## ScHfCuZn (P4mm)
optB88-vdW results
volume: 17.7 Å³ per atom